DFT results

| Formula | Functional | Remark | Result |
|---|---|---|---|
| a-Si-Mg-O-N (cation ratio Si:Mg = 68:32, N/(N+O) = 0.4) | r2SCAN+rVV10 | a learned potential made the glass | specific heat capacity in the harmonic approximation at 100 K 0.235 J/g·K; specific heat capacity in the harmonic approximation at 150 K 0.402 J/g·K; specific heat capacity in the harmonic approximation at 200 K 0.545 J/g·K; specific heat capacity in the harmonic approximation at 250 K 0.664 J/g·K; specific heat capacity in the harmonic approximation at 300 K 0.762 J/g·K; specific heat capacity in the harmonic approximation at 400 K 0.904 J/g·K |
| amorphous Ni–Nb–Si alloy (52 at.% Ni, 19 at.% Nb and 29 at.% Si) | r2SCAN | a learned potential made the glass | specific heat capacity in the harmonic approximation at 100 K 0.218 J/g·K; specific heat capacity in the harmonic approximation at 150 K 0.303 J/g·K; specific heat capacity in the harmonic approximation at 200 K 0.352 J/g·K; specific heat capacity in the harmonic approximation at 250 K 0.380 J/g·K; specific heat capacity in the harmonic approximation at 300 K 0.397 J/g·K; specific heat capacity in the harmonic approximation at 400 K 0.416 J/g·K |
| a-Ge–Te–Se (36 at.% Ge, 28 at.% Te and 36 at.% Se) | r2SCAN+rVV10 | a learned potential made the glass | specific heat capacity in the harmonic approximation at 100 K 0.199 J/g·K; specific heat capacity in the harmonic approximation at 150 K 0.234 J/g·K; specific heat capacity in the harmonic approximation at 200 K 0.250 J/g·K; specific heat capacity in the harmonic approximation at 250 K 0.259 J/g·K; specific heat capacity in the harmonic approximation at 300 K 0.264 J/g·K; specific heat capacity in the harmonic approximation at 400 K 0.269 J/g·K |
| a-TaWGeTiO$_{x}$ (Ta:W:Ge:Ti = 48:26:17:9) | r2SCAN+rVV10 | a learned potential made the glass; the cells have voids | specific heat capacity in the harmonic approximation at 500 K 0.396 J/g·K; specific heat capacity in the harmonic approximation at 600 K 0.412 J/g·K |
| amorphous Ge39Te32Se29 | r2SCAN+rVV10 | a learned potential made the glass | specific heat capacity in the harmonic approximation at 100 K 0.199 J/g·K; specific heat capacity in the harmonic approximation at 150 K 0.231 J/g·K; specific heat capacity in the harmonic approximation at 200 K 0.247 J/g·K; specific heat capacity in the harmonic approximation at 250 K 0.255 J/g·K; specific heat capacity in the harmonic approximation at 300 K 0.259 J/g·K; specific heat capacity in the harmonic approximation at 400 K 0.264 J/g·K |
| a-Si$_{0.662}$C$_{0.085}$N$_{0.254}$:H (29 at.% H, density 2.487 g/cm³) | r2SCAN+rVV10 | a learned potential made the glass | specific heat capacity in the harmonic approximation at 500 K 1.07 J/g·K; specific heat capacity in the harmonic approximation at 600 K 1.15 J/g·K |
| amorphous Fe56B35P9 | r2SCAN | a learned potential made the glass | specific heat capacity in the harmonic approximation at 500 K 0.599 J/g·K; specific heat capacity in the harmonic approximation at 600 K 0.616 J/g·K |
| amorphous indium zinc gallium oxide (In$_{0.47}$Zn$_{0.3}$Ga$_{0.23}$O$_{1.35}$) | r2SCAN+rVV10 | a learned potential made the glass | specific heat capacity in the harmonic approximation at 100 K 0.189 J/g·K; specific heat capacity in the harmonic approximation at 150 K 0.272 J/g·K; specific heat capacity in the harmonic approximation at 200 K 0.336 J/g·K; specific heat capacity in the harmonic approximation at 250 K 0.382 J/g·K; specific heat capacity in the harmonic approximation at 300 K 0.415 J/g·K; specific heat capacity in the harmonic approximation at 400 K 0.456 J/g·K |